First-principles data

crystal & symmetry & method & highest phonon at Γ with LO-TO splitting [cm⁻¹] \\
\hline
MgAl$_{2}$O$_{4}$ spinel & Fd$\bar{3}$m, no. 227 & revPBE+D3 & 838 \\